{"formula": "MnSbTe3", "sg": "C2/m", "xc": "r2SCAN+rVV10", "largest spin moment on one atom [μB]": 3.459}
{"formula": "antifluorite Li2S", "sg": "Fm-3m", "xc": "GW (G0W0@PBE)", "calculated smallest direct gap [eV]": 6.132}
{"formula": "KRh2P2", "sg": "I4/mmm", "xc": "DFT-r2SCAN", "share of sunlight that a flat surface absorbs [%]": 61, "plasmonic quality −ε1/ε2 at 633 nm": 0.00, "reflectance at 633 nm [%]": 32, "share of daylight that a film 10 nm thick passes [%]": 41}
{"formula": "Na2Cu2TeO6", "sg": "C2/m", "xc": "DFT-r2SCAN", "net magnetic moment [μB per atom]": 0.00}